DFT results

C$_6$H$_8$O$_3$ (space group P2$_1$/c) | r2SCAN+rVV10 | energy separation ΔE to the next valence band: 0.00 eV
Mg4ZnO5 (space group C2/m) | r2SCAN | energy separation ΔE to the next valence band: 0.03 eV
CsKCdCl$_4$ (space group P2$_1$/m) | r2SCAN+rVV10 | energy separation ΔE to the next valence band: 0.00 eV
Ca$_4$Bi$_2$S (space group I4/mmm) | r2SCAN+rVV10 | energy separation ΔE to the next valence band: 0.15 eV
Cs2PoF6 (space group P-3m1) | r2SCAN | energy separation ΔE to the next valence band: 1.70 eV
dolomite-type SrMg(CO$_3$)$_2$ | r2SCAN | energy separation ΔE to the next valence band: 0.04 eV
Ba(N$_3$)Br (space group P2$_1$/m) | r2SCAN | energy separation ΔE to the next valence band: 0.00 eV
La$_2$Zr$_2$O$_7$ (lanthanum zirconate) (space group Fd$\bar{3}$m) | r2SCAN | energy separation ΔE to the next valence band: 0.00 eV
Cs$_3$PmV$_2$O$_8$ (space group P$\bar{3}$m1) | r2SCAN | energy separation ΔE to the next valence band: 0.00 eV
LiBrO$_4$·H$_2$O (space group C2/c) | r2SCAN | energy separation ΔE to the next valence band: 0.00 eV
Na$_2$PtO$_2$ (space group Immm) | r2SCAN | energy separation ΔE to the next valence band: 1.03 eV
C$_4$H$_3$N$_5$ (space group P2$_1$/c) | r2SCAN+rVV10 | energy separation ΔE to the next valence band: 0.00 eV
NaLi2CuH4 (space group I-42m) | r2SCAN | energy separation ΔE to the next valence band: 0.36 eV
Ag$_2$HF$_3$ (space group P$\bar{1}$) | r2SCAN | energy separation ΔE to the next valence band: 0.10 eV
C$_7$H$_6$Cl$_2$OS (space group P2$_1$2$_1$2$_1$) | r2SCAN+rVV10 | energy separation ΔE to the next valence band: 0.00 eV
beta-lithium orthotantalate (space group C2/c) | r2SCAN | energy separation ΔE to the next valence band: 0.00 eV
BaSnS$_3$ (space group Cmcm) | r2SCAN+rVV10 | energy separation ΔE to the next valence band: 0.26 eV
K$_4$CdF$_6$ (space group R$\bar{3}$c) | r2SCAN | energy separation ΔE to the next valence band: 0.00 eV
Li$_2$ZrN$_2$ (lithium zirconium nitride) (space group P$\bar{3}$m1) | r2SCAN | energy separation ΔE to the next valence band: 0.00 eV
melilite-type Ba$_2$CdGe$_2$O$_7$ | r2SCAN | energy separation ΔE to the next valence band: 0.00 eV
Rb$_2$CaP$_4$O$_{12}$ (space group I$\bar{4}$) | r2SCAN | energy separation ΔE to the next valence band: 0.01 eV
C$_{20}$H$_{24}$N$_6$NiO$_4$ (space group P$\bar{1}$) | r2SCAN+rVV10 | energy separation ΔE to the next valence band: 0.46 eV
ZrSnGe$_2$O$_7$ (space group C2) | r2SCAN | energy separation ΔE to the next valence band: 1.66 eV